Computed values

At the HSE level, Cu2ErAs2 in P-3m1 (remark: another spin order may be lower) shows a net moment per formula unit of 2.88 μB. According to HSE, PdCo2Ni in P3m1 (remark: another spin order may be lower) has a net moment per formula unit of 4.80 μB. According to r2SCAN+rVV10, Zn2CdO3 in Cmc2_1 has a net moment per formula unit of 0.00 μB. According to LDA, Al2RhNiTh in P4/nmm has a net moment per formula unit of 0.00 μB. According to r²SCAN, Ni5O4(AsO4)2 in P-1 (remark: the magnetic order is undecided) has a net moment per formula unit of 1.12 μB. According to rVV10, VO2 in P6_3mc (remark: another spin order may be lower) has a net moment per formula unit of 1.00 μB. According to r2SCAN+rVV10, TiPtSb in F-43m has a net moment per formula unit of 1.00 μB. According to r²SCAN, RhFe8Cu16Si7Se32 in C2 has a net moment per formula unit of 0.00 μB.